Calculated properties

AlSeH (P1) / r2SCAN+D3(BJ) / unit cell volume (6 atoms) 128.3 Å³
Sn₄GeTe₅ (I4) / DFT-PBEsol / unit cell volume 603.2 Å³ / number of formula units Z 2
Be₃HgSe₄ (P4̄3m) / GFN1-xTB (tight binding) / unit cell volume (8 atoms) 154.3 Å³ / volume per atom 19.28 Å³
C2H6GaI3Se (P21/c) / r2SCAN+rVV10 / unit cell volume 1057 Å³ / number of formula units Z 4
Rb₂GeSe₃ (P1̄) / DFT (r2SCAN) / unit cell volume (12 atoms) 419.3 Å³
SnSiGe₂ (R3m) / MS2 / unit cell volume (hexagonal axes) 297.9 Å³ / number of atoms in the cell 12
Cs₂TaNbN₄ (I4̄) / DFT (r2SCAN) / unit cell volume (16 atoms) 340.0 Å³
PbNi(BO₃)₂ (R3̄) / r2SCAN+U+rVV10 / unit cell volume (hexagonal axes) 297.6 Å³ / number of atoms in the cell 30
W₂AlC (P6₃/mmc) / DFT-PBEsol / unit cell volume 104.6 Å³ / number of formula units Z 2
YAu₃Ga₂ (C2/m) / DFT (r2SCAN) / unit cell volume (Z = 4) 454.0 Å³
WMoGe₂Si₂ (Cm) / DFT-PBEsol / unit cell volume 169.0 Å³ / number of atoms in the cell 12
Tl₂S₅ (C2/m) / PET-MAD-S 1.6 (machine-learned potential) / unit cell volume 348.7 Å³ / number of atoms in the cell 14 / volume per atom 24.91 Å³
Ti₂CN (C2/m) / DFT (r2SCAN) / unit cell volume 156.6 Å³ / number of atoms in the cell 16
SrCa₃Cu₄ (P3m1) / hybrid DFT (HSE06) / unit cell volume 229.3 Å³ / number of formula units Z 1 / volume per atom 28.66 Å³
fluorite-type CuAl₂ / DFT-PBE / unit cell volume (Z = 4) 194.5 Å³ / volume per atom 16.21 Å³
ScGa₂Cu₃O₆ (C2/m) / DFT (r2SCAN) / unit cell volume 277.8 Å³ / number of atoms in the cell 24
Pb₅Se₄Te (R3̄m) / DFT-PBEsol / unit cell volume (hexagonal axes) 880.5 Å³ / number of formula units Z 3 / volume per atom 29.35 Å³
galena (PbS) (Fm3̄m) / rev-vdW-DF2 / unit cell volume (8 atoms) 221.9 Å³
Be₃CoN₃ (P6₃/mmc) / DFT (r2SCAN) / unit cell volume 99.26 Å³ / number of formula units Z 2 / volume per atom 7.090 Å³
orthorhombic ZnSiN2 (Pna21) / DFT (LDA) / unit cell volume (Z = 4) 160.9 Å³ / volume per atom 10.05 Å³
BaSr₂MgSi₂O₈ (P3̄m1) / rigid-ion Morse (force field) / unit cell volume (Z = 1) 190.3 Å³
SiGe (P6̄m2) / DFT-PBEsol / unit cell volume 84.96 Å³ / number of formula units Z 2
Ti₆Sb₂O (P3̄m1) / DFT-PBEsol / unit cell volume 139.2 Å³ / number of atoms in the cell 9
wurtzite LiF (P6₃mc) / DFT-PBEsol / unit cell volume 39.90 Å³ / number of formula units Z 2 / volume per atom 9.975 Å³